Cs₄InLiSn₃ in P1, #1 by DFT (r2SCAN) => formation energy per atom -0.3 eV atom⁻¹
ordered In₁.₇₅Ga₀.₂₅O₃ in C2/c, #15, gallium-on-indium antisite defect (GaIn), 4a site, fractional coordinates 0, 0, 0, growth limit where the defect forms most readily by r2SCAN with HSE06 band edges => defect formation energy with E_F halfway between the VBM and CBM 0.38 eV
KAg2IrCl6 in R-3 by r2SCAN+rVV10 => Cl-site V_zz 16.7 ×10²¹ V/m², asymmetry parameter of the electric field gradient at Cl 0.21, magnitude of C_Q(Cl) 32.9 MHz, max. NQR freq. (Cl) 16.6 MHz
Br₈CaNa₃Rb₃ in R3̄m, #166 by r2SCAN+rVV10 => magnitude of C_Q(Na) 0.450 MHz, max. NQR freq. (Na) 0.227 MHz, Ca-site V_zz 0.54 ×10²¹ V/m², asymmetry parameter of the electric field gradient at Ca 0.00, magnitude of C_Q(Ca) 0.528 MHz, max. NQR freq. (Ca) 0.113 MHz
melt-quenched amorphous Ca₂₈P₅Ti₁₆Zr₅₁ by DFT (r2SCAN) (remark: a learned potential made the glass; the alloy has partly unmixed) => ρ_KG(300 K) 205 uOhm cm
GePt₅V in P4/mmm, #123 by DFT (r2SCAN) => colour parameter L* 83, colour parameter a* -1, b* -1, CIELAB chroma C* 2
AgRb₂S₄V in Fddd, #70 by r2SCAN + spin-orbit coupling => intrinsic Seebeck coefficient along the a axis at 900 K 842 μV K⁻¹
Co₃F₁₂Rb₂Zn in P1̄, #2 by r2SCAN+U => m_e* 36.00 m₀